Q: What does GGA-PBEsol give for Sn2C3 (I-4m2, no. 119)?
A: The density of states within about 0.2 eV of the Fermi energy is 0.076 states/eV per atom.

Q: What does HSE give for Ti3VCN3 (P4mm, no. 99)?
A: The density of states within about 0.2 eV of the Fermi energy is 0.356 states/eV per atom.

Q: What does HSE12s give for SrAg2Ga2 (I4/mmm)?
A: The density of states within about 0.2 eV of the Fermi energy is 0.326 states/eV per atom.

Q: What does r²SCAN give for Ta5Cr2 (R-3m, no. 166)?
A: The density of states within about 0.2 eV of the Fermi energy is 1.009 states/eV per atom.

Q: What does DFT-LDA give for 1T-NbS2 (P-3m1)?
A: The density of states within about 0.2 eV of the Fermi energy is 0.520 states/eV per atom and the ⟨vF⟩ is 5.061 10⁵ m/s.

Task: estimate the HSE result for Hf2NiAg (Fm-3m, no. 225).
Answer: density of states within about 0.2 eV of the Fermi energy 0.918 states/eV per atom and ⟨vF⟩ 4.043 10⁵ m/s

Q: What does HSE give for PtPd2In (P4/mmm, no. 123)?
A: The density of states within about 0.2 eV of the Fermi energy is 0.443 states/eV per atom and the ⟨vF⟩ is 6.144 10⁵ m/s.

Q: What does OFR2 give for Ge4SiC5 (R3m) (at 8 GPa)?
A: The density of states within about 0.2 eV of the Fermi energy is 0.188 states/eV per atom.

Q: What does BLYP give for Ti4NiGaN2 (P-6m2) (-1.5% uniaxial strain along [1-100], other dimensions held)?
A: The density of states within about 0.2 eV of the Fermi energy is 0.732 states/eV per atom.

Task: estimate the r²SCAN+rVV10 result for a (010)-oriented surface of NbCoP (Pnma, no. 62) (3.6 Å thick).
Answer: density of states within about 0.2 eV of the Fermi energy 0.651 states/eV per atom

Task: estimate the GGA-PBEsol result for a (001)-oriented surface of Mn4CuS8 (F-43m, no. 216) (13.8 Å thick) (remark: not the ground state; doubtful).
Answer: density of states within about 0.2 eV of the Fermi energy 0.432 states/eV per atom, spin polarization around the Fermi energy 13.92 % and largest local spin magnetic moment μ_spin 1.925 μ_B

Task: estimate the r²SCAN result for CdOsBr6 (R-3, no. 148).
Answer: density of states within about 0.2 eV of the Fermi energy 0.927 states/eV per atom

Q: What does GGA-PBEsol give for Sc2AgZn (Pmma, no. 51)?
A: The density of states within about 0.2 eV of the Fermi energy is 0.831 states/eV per atom.

Task: estimate the HSE result for CoPd2Zn (P4mm).
Answer: density of states within about 0.2 eV of the Fermi energy 0.394 states/eV per atom, spin polarization around the Fermi energy -41.06 % and largest local spin magnetic moment μ_spin 2.246 μ_B

Task: estimate the r²SCAN result for a (10-10) film of Ag5Al (about 9 Å thick ({11-20} on the underlying hexagonal axes), with Li for the outermost Ag) (remark: doubtful).
Answer: density of states within about 0.2 eV of the Fermi energy 0.304 states/eV per atom

Q: What does GGA-PBEsol give for ε-Cu3Sn (Pmmn, no. 59) (uniaxial strain ε = -2.4% along [010])?
A: The density of states within about 0.2 eV of the Fermi energy is 0.266 states/eV per atom, the elastic strain energy is 2.467 meV atom⁻¹ and the uniaxial stress σ (positive in tension) is -2.690 GPa.

Task: estimate the r²SCAN result for MoSi2-type Ti2Pd (I4/mmm) (+2.25% shear strain between [100] and [001]).
Answer: density of states within about 0.2 eV of the Fermi energy 0.590 states/eV per atom, ⟨vF⟩ 4.497 10⁵ m/s, elastic strain energy 2.309 meV atom⁻¹ and shear stress τ 2.003 GPa

Task: estimate the r²SCAN result for Pd2PtSn (P4/mmm, no. 123) (-1.5% (001) biaxial strain) (remark: doubtful: the average over energy may be far from the value at the Fermi level itself, and can even change the other way).
Answer: density of states within about 0.2 eV of the Fermi energy 0.266 states/eV per atom

Task: estimate the r²SCAN result for a (001)-oriented surface of Ni5SnAs2 (Immm, no. 71) (5.6 Å thick).
Answer: density of states within about 0.2 eV of the Fermi energy 0.822 states/eV per atom

Task: estimate the r²SCAN+SOC result for La3YBi4 (Cmmm, no. 65) (+6.75% shear, axes [100] and [001]).
Answer: density of states within about 0.2 eV of the Fermi energy 0.141 states/eV per atom, elastic strain energy 27.44 meV atom⁻¹ and shear stress τ 3.718 GPa

Task: estimate the r²SCAN result for TiIrAl5 (P4/mmm, no. 123).
Answer: density of states within about 0.2 eV of the Fermi energy 0.396 states/eV per atom

Q: What does r²SCAN+SOC give for YGa2Sb (P4/mmm, no. 123)?
A: The density of states within about 0.2 eV of the Fermi energy is 0.295 states/eV per atom.

Q: What does r²SCAN give for Nb3V (Cmcm) (-1% uniaxial strain along [001])?
A: The density of states within about 0.2 eV of the Fermi energy is 1.456 states/eV per atom, the elastic strain energy is 0.810 meV atom⁻¹ and the uniaxial stress σ (positive in tension) is -1.355 GPa.

Q: What does rev-vdW-DF2 give for Sr2NiZnN (P4/mmm, no. 123)?
A: The density of states within about 0.2 eV of the Fermi energy is 0.709 states/eV per atom.